Calculations on a S vacancy defect (Vac_S) in AlSiS in R3̄m with the study of a defect in HSE06 (with r2SCAN+rVV10's lattice and size correction) yield a HSE06 defect acceptor level above the VBM of 0.90 eV and a deepest defect level from the nearest band edge (HSE06) of 0.67 eV.